DFT results

The (101) surface of HoZrSb [I4/mmm] (ending in half a plane of Ho over Sb) was studied in r²SCAN+rVV10, where its vacuum work function equals 3.56 eV.